1. monoclinic Rb2SiS3 (C2/m): diffusion Monte Carlo on cohesion (with LDA's fixed nodes) cohesive energy E_coh from diffusion quantum Monte Carlo 3.86 eV atom⁻¹
2. monoclinic Al7BN8 (Cm): diffusion Monte Carlo on cohesion (with LDA's fixed nodes) cohesive energy E_coh from diffusion quantum Monte Carlo 5.83 eV atom⁻¹
3. rhombohedral CaAl2O(BO3)2 (R-3c): diffusion Monte Carlo on cohesion (with LDA's fixed nodes) cohesive energy E_coh from diffusion quantum Monte Carlo 6.47 eV atom⁻¹
4. cubic dicalcium silicide (Fm-3m): diffusion Monte Carlo on cohesion (with LDA's fixed nodes) cohesive energy E_coh from diffusion quantum Monte Carlo 3.25 eV atom⁻¹